r²SCAN gives Ag3Al4 [Imm2] an energy above the hull (EAH) of 46 meV atom⁻¹, a cohesive energy Ec of 3.27 eV/atom, a density of states at the Fermi level of 0.35 per eV per atom, a bare Sommerfeld coefficient of 5.67 mJ/(mol K²) and a calculated density of 6.25 g/cc.
r²SCAN predicts that Nb14MoSn [P4/mmm] has an energy above the hull (EAH) of 34 meV atom⁻¹, a cohesive energy Ec of 6.23 eV/atom, a density of states at the Fermi level of 1.12 per eV per atom, a bare Sommerfeld coefficient of 42.4 mJ/(mol K²), a calculated density of 8.70 g/cc and a ΔEf with SOC of -0.043 eV/atom.
r2SCAN+rVV10 gives CuAsBr [R-3m] an energy above the hull (EAH) of 0.0 meV atom⁻¹, a cohesive energy Ec of 3.15 eV/atom, a density of states at the Fermi level of 0.03 per eV per atom, a bare Sommerfeld coefficient of 0.24 mJ/(mol K²) and a calculated density of 5.29 g/cc.
r²SCAN predicts that Ca2Pd4CuSb3 [P-4m2] has an energy above the hull (EAH) of 51 meV atom⁻¹, a cohesive energy Ec of 3.91 eV/atom, a density of states at the Fermi level of 0.44 per eV per atom, a bare Sommerfeld coefficient of 10.4 mJ/(mol K²), a calculated density of 7.34 g/cc and a ΔEf with SOC of -0.695 eV/atom.
r²SCAN gives Sr5In4Ga [P4/mmm] an energy above the hull (EAH) of 45 meV atom⁻¹, a cohesive energy Ec of 2.65 eV/atom, a density of states at the Fermi level of 0.51 per eV per atom, a bare Sommerfeld coefficient of 12.0 mJ/(mol K²) and a calculated density of 4.94 g/cc.
r²SCAN predicts that Co4AlSe8 [F-43m] has an energy above the hull (EAH) of 43 meV atom⁻¹, a cohesive energy Ec of 3.71 eV/atom, a density of states at the Fermi level of 0.82 per eV per atom, a bare Sommerfeld coefficient of 25.2 mJ/(mol K²) and a calculated density of 5.85 g/cc.
r²SCAN predicts that Ta3NbMo8 [Immm] has an energy above the hull (EAH) of 1 meV atom⁻¹, a cohesive energy Ec of 6.44 eV/atom, a density of states at the Fermi level of 0.41 per eV per atom, a bare Sommerfeld coefficient of 11.6 mJ/(mol K²), a calculated density of 11.89 g/cc and a ΔEf with SOC of -0.168 eV/atom.
r2SCAN+rVV10 predicts that AgSe4 [P2_1/c] has an energy above the hull (EAH) of 93 meV atom⁻¹, a cohesive energy Ec of 2.76 eV/atom, a density of states at the Fermi level of 0.23 per eV per atom, a bare Sommerfeld coefficient of 2.65 mJ/(mol K²) and a calculated density of 5.69 g/cc.
r²SCAN predicts that SrMg2Ag2Sn2 [R-3m] has an energy above the hull (EAH) of 8 meV atom⁻¹, a cohesive energy Ec of 2.88 eV/atom, a density of states at the Fermi level of 0.23 per eV per atom, a bare Sommerfeld coefficient of 3.85 mJ/(mol K²), a calculated density of 5.75 g/cc and a ΔEf with SOC of -0.387 eV/atom.
r²SCAN gives MgRu2Ga2 [P4/mbm] an energy above the hull (EAH) of 57 meV atom⁻¹, a cohesive energy Ec of 4.26 eV/atom, a density of states at the Fermi level of 0.17 per eV per atom, a bare Sommerfeld coefficient of 2.05 mJ/(mol K²) and a calculated density of 8.10 g/cc.
r²SCAN gives IrPt6Zn [C2/m] an energy above the hull (EAH) of 87 meV atom⁻¹, a cohesive energy Ec of 5.45 eV/atom, a density of states at the Fermi level of 1.19 per eV per atom, a bare Sommerfeld coefficient of 22.48 mJ/(mol K²), a calculated density of 19.85 g/cc and a ΔEf with SOC of -0.112 eV/atom.
r²SCAN gives YSc2S [R3m] an energy above the hull (EAH) of 103 meV atom⁻¹, a cohesive energy Ec of 4.81 eV/atom, a density of states at the Fermi level of 0.43 per eV per atom, a bare Sommerfeld coefficient of 4.00 mJ/(mol K²) and a calculated density of 3.68 g/cc.